Computed values

HSE06 predicts that Mo3As (Pm-3n) has a cell volume (Z = 2) of 118.0 Å³. TM gives BeMnO2 (I-42d) (remark: not the ground state) a volume of the unit cell (Z = 4) of 153.4 Å³. r2SCAN gives Sr2CuWO6 (C2/m) a unit-cell volume (Z = 2) of 251.9 Å³. r2SCAN predicts that BaCaZnGa2SnO8 (Pc) has a conventional cell volume (28 atoms) of 408.0 Å³.